DFT results

Co2Si3P (space group #115); r2SCAN; interband ε2 (3 eV) 8.2; interband ε2 (5 eV) 11